Calculated properties

We ran DFT (r2SCAN) on Ta14WMo (P4/mmm) and found that its conventional cell volume (16 atoms) is 283.4 Å³ and its volume per atom is 17.71 Å³. We ran DFT (r2SCAN) on Hf5CuSn3 (P63/mcm) and found that its conventional cell volume (Z = 2) is 365.4 Å³.